monoclinic Hf2PtSi2 [C2/m, #12] by SOGGA11 => unit cell volume (Z = 4) 347.3 Å³
orthorhombic Pt5PdCo4Ni2 [Imm2, #44] by PET-OMat-S (machine-learned potential) => unit cell volume 320.5 Å³, number of atoms in the cell 24, volume per atom 13.36 Å³